Sr<sub>2</sub>CrSbO<sub>6</sub> [P2<sub>1</sub>/c] / r2SCAN+U / mean-field estimate of the ordering temperature: 6.0 K / Θ<sub>CW</sub>: -0.22 K
Mg2VCl6 [C2/m] / r2SCAN+U+rVV10 / mean-field estimate of the ordering temperature: 62 K / Θ<sub>CW</sub>: -64 K / magnon bandwidth: 10 meV / maximum magnon propagation speed: 5.7 km/s
Ti<sub>3</sub>PdPt<sub>2</sub> [Cmmm] / DFT (r2SCAN) / mean-field estimate of the ordering temperature: 362 K / magnon bandwidth: 646 meV
InMoO4Zn [#74] / DFT (r2SCAN) / mean-field estimate of the ordering temperature: 779 K / Θ<sub>CW</sub>: -665 K
VP<sub>2</sub>O<sub>7</sub> [P2<sub>1</sub>] / r2SCAN+U / mean-field estimate of the ordering temperature: 4.2 K / Θ<sub>CW</sub>: 4.2 K